{"compound": "V12IrSn3", "space_group": "Pmmm", "system": "119Sn Mössbauer spectrum", "method": "r2SCAN meta-GGA", "mean isomer shift against CaSnO3 or SnO2 [mm/s]": 1.45}
{"compound": "Na2SiO3", "space_group": "Cmc2_1", "method": "HSEsol", "net magnetic moment [μB per atom]": 0.00}
{"compound": "Ti2Cu3(001) surface", "space_group": "P4/nmm", "method": "r2SCAN meta-GGA", "surface energy [J/m²]": 2.21}
{"compound": "LiTlSeO4", "space_group": "P6_3", "method": "r2SCAN meta-GGA", "energy above hull [meV/atom]": 3, "cohesive energy [eV/atom]": 3.74, "density [g/cm³]": 5.12, "formation energy with spin-orbit coupling [eV/atom]": -1.207}
{"compound": "ScZnGa4", "space_group": "Immm", "method": "r2SCAN meta-GGA", "resistivity times mean free path along worst axis [×10⁻¹⁶ Ω m²]": 14.4}
{"compound": "Ti2WAl3", "space_group": "R-3m", "method": "optB86b-vdW", "density of states within about 0.2 eV of the Fermi level [states/eV per atom]": 0.757}
{"compound": "BaY2Hg4", "space_group": "Immm", "method": "AM05", "density of states within about 0.2 eV of the Fermi level [states/eV per atom]": 0.777}
{"compound": "Pd8Si2Bi", "space_group": "C2/m", "method": "r2SCAN meta-GGA", "resistivity times mean free path along worst axis [×10⁻¹⁶ Ω m²]": 17.2}